According to r2SCAN + spin-orbit coupling, hole-type charge carriers in BaBF10P (No. 189) (remark: The holes are so heavy that they may hop rather than move in bands, which the calculation assumes) has a thermopower S with 1e+18 carriers/cm³ at 600 K of 854 uV/K, a thermopower S with 1e+19 carriers/cm³ at 600 K of 656 uV/K, a thermopower S with 1e+20 carriers/cm³ at 600 K of 457 uV/K and a thermopower S with 1e+21 carriers/cm³ at 600 K of 260 uV/K.
According to r2SCAN + spin-orbit coupling, electron carriers in Zn3Cs2S4 (No. 72) has a thermopower S with 1e+18 carriers/cm³ at 600 K of -530 uV/K, a thermopower S with 1e+19 carriers/cm³ at 600 K of -334 uV/K, a thermopower S with 1e+20 carriers/cm³ at 600 K of -161 uV/K and a thermopower S with 1e+21 carriers/cm³ at 600 K of -59 uV/K.